Calculated properties

We ran r²SCAN + spin-orbit coupling on electrons in Zn2Sn3O8 (C2/m) and found that its Seebeck coefficient at 900 K and a carrier concentration of 1e+18 cm⁻³ is -458 μV/K, its Seebeck coefficient at 900 K and a carrier concentration of 1e+19 cm⁻³ is -265 μV/K and its Seebeck coefficient at 900 K and a carrier concentration of 1e+20 cm⁻³ is -103 μV/K. We ran HSE06 + spin-orbit coupling on electrons in Cs2NaBiCl6 (Fm-3m) and found that its Seebeck coefficient at 900 K and a carrier concentration of 1e+18 cm⁻³ is -719 μV/K, its Seebeck coefficient at 900 K and a carrier concentration of 1e+19 cm⁻³ is -521 μV/K, its Seebeck coefficient at 900 K and a carrier concentration of 1e+20 cm⁻³ is -323 μV/K and its Seebeck coefficient at 900 K and a carrier concentration of 1e+21 cm⁻³ is -126 μV/K. We ran r²SCAN + spin-orbit coupling on conduction-band electrons in FeSi-type RuSi (P2_13, #198) (remark: The undoped crystal's own electrons and holes change the coefficient by 10 μV/K or more up to 10¹⁹ per cm³ at 300 K, up to 10²¹ at 600 K and up to 10²¹ at 900 K, and the second set's often at heavier doping and lower temperature too. Those values hang on the gap, and on giving electrons and holes the same relaxation time. HSE06 gives these bands a gap of 0.64 eV) and found that its Seebeck coefficient at 900 K and a carrier concentration of 1e+18 cm⁻³ is -36 μV/K, its Seebeck coefficient at 900 K and a carrier concentration of 1e+19 cm⁻³ is -38 μV/K, its Seebeck coefficient at 900 K and a carrier concentration of 1e+20 cm⁻³ is -58 μV/K and its Seebeck coefficient at 900 K and a carrier concentration of 1e+21 cm⁻³ is -169 μV/K. We ran HSE06 + spin-orbit coupling on p-type transport in ZnAg2SiO4 (I-4, #82) and found that its Seebeck coefficient at 900 K and a carrier concentration of 1e+18 cm⁻³ is 871 μV/K, its Seebeck coefficient at 900 K and a carrier concentration of 1e+19 cm⁻³ is 673 μV/K, its Seebeck coefficient at 900 K and a carrier concentration of 1e+20 cm⁻³ is 474 μV/K and its Seebeck coefficient at 900 K and a carrier concentration of 1e+21 cm⁻³ is 276 μV/K. When conduction-band electrons in HfCa6O8 (Fm-3m, #225) is calculated with r²SCAN + spin-orbit coupling, the Seebeck coefficient at 900 K and a carrier concentration of 1e+18 cm⁻³ is -703 μV/K, the Seebeck coefficient at 900 K and a carrier concentration of 1e+19 cm⁻³ is -505 μV/K, the Seebeck coefficient at 900 K and a carrier concentration of 1e+20 cm⁻³ is -309 μV/K and the Seebeck coefficient at 900 K and a carrier concentration of 1e+21 cm⁻³ is -134 μV/K. When conduction-band electrons in Bi2O3 (Pbcn, #60) is calculated with HSE06 + spin-orbit coupling, the Seebeck coefficient at 900 K and a carrier concentration of 1e+18 cm⁻³ is -574 μV/K, the Seebeck coefficient at 900 K and a carrier concentration of 1e+19 cm⁻³ is -377 μV/K, the Seebeck coefficient at 900 K and a carrier concentration of 1e+20 cm⁻³ is -190 μV/K and the Seebeck coefficient at 900 K and a carrier concentration of 1e+21 cm⁻³ is -59 μV/K. We ran HSE06 + spin-orbit coupling on conduction-band electrons in SnCs2As2 (Ibam, #72) and found that its Seebeck coefficient at 900 K and a carrier concentration of 1e+18 cm⁻³ is -748 μV/K, its Seebeck coefficient at 900 K and a carrier concentration of 1e+19 cm⁻³ is -550 μV/K, its Seebeck coefficient at 900 K and a carrier concentration of 1e+20 cm⁻³ is -353 μV/K and its Seebeck coefficient at 900 K and a carrier concentration of 1e+21 cm⁻³ is -160 μV/K. When p-type transport in wurtzite BAs (P6_3mc, #186) is calculated with r²SCAN + spin-orbit coupling, the Seebeck coefficient at 900 K and a carrier concentration of 1e+18 cm⁻³ is 551 μV/K, the Seebeck coefficient at 900 K and a carrier concentration of 1e+19 cm⁻³ is 358 μV/K and the Seebeck coefficient at 900 K and a carrier concentration of 1e+20 cm⁻³ is 184 μV/K. When p-type transport in spinel Sn3N4 (Fd-3m, #227) is calculated with r²SCAN + spin-orbit coupling (remark: The undoped crystal's own electrons and holes change the coefficient by 10 μV/K or more up to 10¹⁹ per cm³ at 900 K, and the second set's often at heavier doping and lower temperature too. Those values, of which some even have their sign reversed, hang on the gap, and on giving electrons and holes the same relaxation time. r2SCAN usually makes a gap too narrow. HSE06 gives these bands a gap of 1.64 eV), the Seebeck coefficient at 900 K and a carrier concentration of 1e+18 cm⁻³ is -181 μV/K, the Seebeck coefficient at 900 K and a carrier concentration of 1e+19 cm⁻³ is 639 μV/K, the Seebeck coefficient at 900 K and a carrier concentration of 1e+20 cm⁻³ is 503 μV/K and the Seebeck coefficient at 900 K and a carrier concentration of 1e+21 cm⁻³ is 304 μV/K. When p-type transport in CaO2H2-II is calculated with r²SCAN + spin-orbit coupling, the Seebeck coefficient at 900 K and a carrier concentration of 1e+18 cm⁻³ is 838 μV/K, the Seebeck coefficient at 900 K and a carrier concentration of 1e+19 cm⁻³ is 640 μV/K, the Seebeck coefficient at 900 K and a carrier concentration of 1e+20 cm⁻³ is 442 μV/K and the Seebeck coefficient at 900 K and a carrier concentration of 1e+21 cm⁻³ is 244 μV/K. When electrons in sulvanite Cu3NbTe4 (P-43m) is calculated with HSE06 + spin-orbit coupling, the Seebeck coefficient at 900 K and a carrier concentration of 1e+18 cm⁻³ is -739 μV/K, the Seebeck coefficient at 900 K and a carrier concentration of 1e+19 cm⁻³ is -544 μV/K, the Seebeck coefficient at 900 K and a carrier concentration of 1e+20 cm⁻³ is -347 μV/K and the Seebeck coefficient at 900 K and a carrier concentration of 1e+21 cm⁻³ is -161 μV/K. When p-type transport in BaTe2 (I4/mcm, #140) is calculated with HSE06 + spin-orbit coupling, the Seebeck coefficient at 900 K and a carrier concentration of 1e+18 cm⁻³ is 530 μV/K, the Seebeck coefficient at 900 K and a carrier concentration of 1e+19 cm⁻³ is 367 μV/K, the Seebeck coefficient at 900 K and a carrier concentration of 1e+20 cm⁻³ is 185 μV/K and the Seebeck coefficient at 900 K and a carrier concentration of 1e+21 cm⁻³ is 65 μV/K. We ran HSE06 + spin-orbit coupling on conduction-band electrons in BiLaO2Te (I4mm, #107) and found that its Seebeck coefficient at 900 K and a carrier concentration of 1e+18 cm⁻³ is -501 μV/K, its Seebeck coefficient at 900 K and a carrier concentration of 1e+19 cm⁻³ is -369 μV/K, its Seebeck coefficient at 900 K and a carrier concentration of 1e+20 cm⁻³ is -210 μV/K and its Seebeck coefficient at 900 K and a carrier concentration of 1e+21 cm⁻³ is -91 μV/K. We ran r²SCAN + spin-orbit coupling on conduction-band electrons in ordered Sc0.5Al0.5N (Pmc2_1, #26) and found that its Seebeck coefficient at 900 K and a carrier concentration of 1e+18 cm⁻³ is -789 μV/K, its Seebeck coefficient at 900 K and a carrier concentration of 1e+19 cm⁻³ is -591 μV/K, its Seebeck coefficient at 900 K and a carrier concentration of 1e+20 cm⁻³ is -394 μV/K and its Seebeck coefficient at 900 K and a carrier concentration of 1e+21 cm⁻³ is -205 μV/K. We ran r²SCAN + spin-orbit coupling on conduction-band electrons in NdRbTe2 (R-3m, #166) and found that its Seebeck coefficient at 900 K and a carrier concentration of 1e+18 cm⁻³ is -677 μV/K, its Seebeck coefficient at 900 K and a carrier concentration of 1e+19 cm⁻³ is -481 μV/K, its Seebeck coefficient at 900 K and a carrier concentration of 1e+20 cm⁻³ is -287 μV/K and its Seebeck coefficient at 900 K and a carrier concentration of 1e+21 cm⁻³ is -118 μV/K. When holes in Nb2O5 (P21/m) is calculated with HSE06 + spin-orbit coupling, the Seebeck coefficient at 900 K and a carrier concentration of 1e+18 cm⁻³ is 845 μV/K, the Seebeck coefficient at 900 K and a carrier concentration of 1e+19 cm⁻³ is 647 μV/K, the Seebeck coefficient at 900 K and a carrier concentration of 1e+20 cm⁻³ is 449 μV/K and the Seebeck coefficient at 900 K and a carrier concentration of 1e+21 cm⁻³ is 256 μV/K. When electrons in Cd2TeS (R3m) is calculated with r²SCAN + spin-orbit coupling (remark: The undoped crystal's own electrons and holes change the coefficient by 10 μV/K or more up to 10¹⁸ per cm³ at 600 K and up to 10¹⁹ at 900 K, and the second set's often at heavier doping and lower temperature too. Those values hang on the gap, and on giving electrons and holes the same relaxation time. r2SCAN usually makes a gap too narrow. HSE06 gives these bands a gap of 0.59 eV), the Seebeck coefficient at 900 K and a carrier concentration of 1e+18 cm⁻³ is -97 μV/K, the Seebeck coefficient at 900 K and a carrier concentration of 1e+19 cm⁻³ is -156 μV/K and the Seebeck coefficient at 900 K and a carrier concentration of 1e+20 cm⁻³ is -78 μV/K. We ran HSE06 + spin-orbit coupling on conduction-band electrons in TlClO4 (Pnma, #62) and found that its Seebeck coefficient at 900 K and a carrier concentration of 1e+18 cm⁻³ is -713 μV/K, its Seebeck coefficient at 900 K and a carrier concentration of 1e+19 cm⁻³ is -515 μV/K, its Seebeck coefficient at 900 K and a carrier concentration of 1e+20 cm⁻³ is -319 μV/K and its Seebeck coefficient at 900 K and a carrier concentration of 1e+21 cm⁻³ is -136 μV/K. We ran HSE06 + spin-orbit coupling on holes in SrV2O6 (Pnma) (remark: The holes are so heavy that they may hop rather than move in bands, which the calculation assumes) and found that its Seebeck coefficient at 900 K and a carrier concentration of 1e+18 cm⁻³ is 891 μV/K, its Seebeck coefficient at 900 K and a carrier concentration of 1e+19 cm⁻³ is 692 μV/K, its Seebeck coefficient at 900 K and a carrier concentration of 1e+20 cm⁻³ is 494 μV/K and its Seebeck coefficient at 900 K and a carrier concentration of 1e+21 cm⁻³ is 297 μV/K. When p-type transport in anti-Ruddlesden-Popper Sr4P2O is calculated with HSE06 + spin-orbit coupling, the Seebeck coefficient at 900 K and a carrier concentration of 1e+18 cm⁻³ is 750 μV/K, the Seebeck coefficient at 900 K and a carrier concentration of 1e+19 cm⁻³ is 552 μV/K, the Seebeck coefficient at 900 K and a carrier concentration of 1e+20 cm⁻³ is 354 μV/K and the Seebeck coefficient at 900 K and a carrier concentration of 1e+21 cm⁻³ is 168 μV/K. We ran r²SCAN + spin-orbit coupling on electrons in BaLu2O4 (Fd-3m) and found that its Seebeck coefficient at 900 K and a carrier concentration of 1e+18 cm⁻³ is -525 μV/K, its Seebeck coefficient at 900 K and a carrier concentration of 1e+19 cm⁻³ is -328 μV/K and its Seebeck coefficient at 900 K and a carrier concentration of 1e+20 cm⁻³ is -149 μV/K. When holes in InAsF6 (R-3) is calculated with HSE06 + spin-orbit coupling (remark: The holes are so heavy that they may hop rather than move in bands, which the calculation assumes), the Seebeck coefficient at 900 K and a carrier concentration of 1e+18 cm⁻³ is 859 μV/K, the Seebeck coefficient at 900 K and a carrier concentration of 1e+19 cm⁻³ is 661 μV/K, the Seebeck coefficient at 900 K and a carrier concentration of 1e+20 cm⁻³ is 462 μV/K and the Seebeck coefficient at 900 K and a carrier concentration of 1e+21 cm⁻³ is 262 μV/K. We ran r²SCAN + spin-orbit coupling on conduction-band electrons in C10H16Li4N2O10 (P-1, #2) (remark: The electrons are so heavy that they may hop rather than move in bands, which the calculation assumes) and found that its Seebeck coefficient at 900 K and a carrier concentration of 1e+18 cm⁻³ is -784 μV/K, its Seebeck coefficient at 900 K and a carrier concentration of 1e+19 cm⁻³ is -585 μV/K, its Seebeck coefficient at 900 K and a carrier concentration of 1e+20 cm⁻³ is -386 μV/K and its Seebeck coefficient at 900 K and a carrier concentration of 1e+21 cm⁻³ is -181 μV/K. When p-type transport in Gd2S3-type Y2O3 (Pnma, #62) is calculated with HSE06 + spin-orbit coupling, the Seebeck coefficient at 900 K and a carrier concentration of 1e+18 cm⁻³ is 831 μV/K, the Seebeck coefficient at 900 K and a carrier concentration of 1e+19 cm⁻³ is 633 μV/K, the Seebeck coefficient at 900 K and a carrier concentration of 1e+20 cm⁻³ is 434 μV/K and the Seebeck coefficient at 900 K and a carrier concentration of 1e+21 cm⁻³ is 237 μV/K.